zinc-blende BeSe (F-43m), +1.5% uniaxial strain along [111], other dimensions held by PBEsol → mean NN distance 2.230 Å, shortest Be–neighbor distance in the first coordination shell 2.230 Å, maximum first-shell Be–neighbour separation r$_{max}$ 2.247 Å
NaAu (Fd-3m), on the lattice of NaIn by PBEsol → mean NN distance 3.166 Å, mean distance d$_{avg}$ of the 8 nearest atoms from the Au site 3.166 Å
MoSi$_{2}$ (P6$_{4}$22, hexagonal), at the lattice parameters of CrSi$_{2}$ by r²SCAN → mean NN distance 2.448 Å, mean distance d$_{avg}$ of the 10 nearest atoms from the Mo site 2.497 Å
AlSb, (110) surface, t$_{film}$ = 8.7 Å by PBEsol → mean NN distance 2.659 Å, separation of the film's two opposite outermost atomic planes 7.135 Å, minimum interatomic distance 2.649 Å
HgMg$_{2}$SeTe$_{2}$ (Imm2, orthorhombic), (100) surface, t$_{film}$ = 4.5 Å by PBEsol → mean NN distance 2.651 Å, separation of the film's two opposite outermost atomic planes 2.753 Å, minimum interatomic distance 2.563 Å
K$_{2}$NaCl$_{3}$ (I4/mmm, tetragonal), -3% (001) biaxial strain, out-of-plane dimension fixed by PBE → mean NN distance 2.955 Å, shortest Na–neighbor distance in the first coordination shell 2.902 Å, maximum first-shell Na–neighbour separation r$_{max}$ 3.005 Å
TiCo$_{2}$NiSi$_{2}$ (Pmc2$_{1}$, orthorhombic), uniaxial ε_[100] = +3%, ε$_{⊥}$ = 0 by PBEsol → mean NN distance 2.359 Å, shortest Ti–neighbor distance in the first coordination shell 2.508 Å, maximum first-shell Ti–neighbour separation r$_{max}$ 2.749 Å
InGaN$_{2}$ (R3m, rhombohedral), uniaxial ε_[0001] = +1%, ε$_{⊥}$ = 0 by PBEsol → mean NN distance 2.000 Å, shortest N–neighbor distance in the first coordination shell 1.932 Å, maximum first-shell N–neighbour separation r$_{max}$ 2.175 Å
beta-TaNO (P21/c), (010) surface, 7.5 Å film by PBEsol → mean NN distance 1.966 Å, separation of the film's two opposite outermost atomic planes 6.487 Å, minimum interatomic distance 1.890 Å
TlPbI$_{3}$ (Cmcm, orthorhombic), (110) surface, t$_{film}$ = 17.5 Å by r²SCAN → mean NN distance 3.191 Å, separation of the film's two opposite outermost atomic planes 16.43 Å, minimum interatomic distance 3.040 Å
B2 YZn, uniaxial ε_[001] = +3%, ε$_{⊥}$ = 0 by PBEsol → mean NN distance 3.080 Å, shortest Y–neighbor distance in the first coordination shell 3.080 Å, maximum first-shell Y–neighbour separation r$_{max}$ 3.080 Å
PbSnS$_{2}$ (R$\bar{3}$m, rhombohedral), at the lattice parameters of PbSnSe$_{2}$ by PBEsol → mean NN distance 2.998 Å, mean distance d$_{avg}$ of the 6 nearest atoms from the S site 3.013 Å
K$_{5}$Cl$_{3}$Br$_{2}$ (R$\bar{3}$m, rhombohedral), (11$\bar{2}$0) surface, t$_{film}$ = 6.8 Å by PBEsol → mean NN distance 3.103 Å, separation of the film's two opposite outermost atomic planes 4.674 Å, minimum interatomic distance 3.062 Å
alpha-NiS (P6$_{3}$/mmc, hexagonal), (10$\bar{1}$0) surface, t$_{film}$ = 5.9 Å by PBEsol → mean NN distance 2.274 Å, separation of the film's two opposite outermost atomic planes 4.695 Å, minimum interatomic distance 2.254 Å
Nb$_{3}$Ir (Pm$\bar{3}$n, cubic), at the lattice parameters of Nb$_{3}$Au by PBEsol → mean NN distance 2.663 Å, mean distance d$_{avg}$ of the 12 nearest atoms from the Ir site 2.892 Å
TaRu$_{2}$Ga (Fm$\bar{3}$m, cubic), at the lattice parameters of TaNi$_{2}$Ga by PBEsol → mean NN distance 2.558 Å, mean distance d$_{avg}$ of the 8 nearest atoms from the Ru site 2.558 Å
YC$_{6}$ (Pm$\bar{3}$m, cubic) by r²SCAN → mean NN distance 1.539 Å, length of lattice vector a 4.060 Å
ScAuO$_{2}$ (P6$_{3}$/mmc, hexagonal), at the lattice parameters of ScAgO$_{2}$ by PBEsol → mean NN distance 2.062 Å
BaZn (Pm$\bar{3}$m, cubic), at the lattice parameters of BaHg by PBEsol → mean NN distance 3.540 Å, mean distance d$_{avg}$ of the 8 nearest atoms from the Zn site 3.540 Å
TaRhAl$_{2}$ (P4/mmm, tetragonal), at the lattice parameters of TaRhCo$_{2}$ by PBEsol → mean NN distance 2.599 Å, mean distance d$_{avg}$ of the 12 nearest atoms from the Al site 2.606 Å
Sc$_{2}$InN$_{3}$ (I4/mmm, tetragonal), uniaxial ε_[001] = +2.4%, ε$_{⊥}$ = 0 by PBEsol → mean NN distance 2.236 Å, shortest Sc–neighbor distance in the first coordination shell 2.225 Å, maximum first-shell Sc–neighbour separation r$_{max}$ 2.362 Å
Ba$_{2}$TiSnO$_{6}$ (P4/mmm, tetragonal), +2.4% (001) biaxial strain, out-of-plane dimension fixed by PBEsol → mean NN distance 2.195 Å, shortest O–neighbor distance in the first coordination shell 1.947 Å, maximum first-shell O–neighbour separation r$_{max}$ 2.096 Å
BiTaC$_{2}$ (P3m1, trigonal), at the lattice parameters of BiVC$_{2}$ by PBE+D3(BJ) → mean NN distance 2.118 Å, d$_{avg}$ (Ta site to first-shell neighbours) 2.074 Å
CuInSSe (P3m1, trigonal), (11$\bar{2}$0) surface, t$_{film}$ = 4.0 Å by PBEsol → mean NN distance 2.324 Å, separation of the film's two opposite outermost atomic planes 2.727 Å, minimum interatomic distance 2.267 Å
hexagonal ZnS, uniaxial ε_[0001] = -3%, ε$_{⊥}$ = 0 by PBEsol → mean NN distance 2.291 Å, shortest S–neighbor distance in the first coordination shell 2.291 Å, maximum first-shell S–neighbour separation r$_{max}$ 2.300 Å
TaNbN$_{2}$ (P$\bar{6}$m2, hexagonal), (11$\bar{2}$0) surface, t$_{film}$ = 4.4 Å by LDA → mean NN distance 2.082 Å, separation of the film's two opposite outermost atomic planes 2.758 Å, minimum interatomic distance 2.028 Å
AgInS$_{2}$ (R$\bar{3}$m, rhombohedral), at the lattice parameters of NaInS$_{2}$ by PBEsol → mean NN distance 2.717 Å, mean distance d$_{avg}$ of the 6 nearest atoms from the Ag site 2.820 Å
VO2 (Pnma), (010) surface, 5.7 Å film by PBEsol → mean NN distance 1.767 Å, separation of the film's two opposite outermost atomic planes 4.981 Å, minimum interatomic distance 1.760 Å
BN (F-43m), +2% biaxial strain in the (001) plane, other dimensions held by PBEsol → mean NN distance 1.583 Å, shortest B–neighbor distance in the first coordination shell 1.583 Å, maximum first-shell B–neighbour separation r$_{max}$ 1.583 Å
TaGa3 (I4/mmm), on the lattice of TaAl3 by PBEsol → mean NN distance 2.708 Å, mean distance d$_{avg}$ of the 12 nearest atoms from the Ga site 2.811 Å
GaAl$_{2}$PN$_{4}$ (I$\bar{4}$2m, tetragonal), at the lattice parameters of GaAl$_{2}$BN$_{4}$ by PBEsol → mean NN distance 1.740 Å, mean distance d$_{avg}$ of the 4 nearest atoms from the P site 1.648 Å
HfTiCN (P4/mmm), on the lattice of HfZrCN by PBEsol → mean NN distance 2.289 Å, mean distance d$_{avg}$ of the 6 nearest atoms from the Ti site 2.292 Å